{"compound": "CuMnKAs2", "space_group": "I-4m2", "method": "DFT-r2SCAN", "volume [Å³/atom]": 22.0}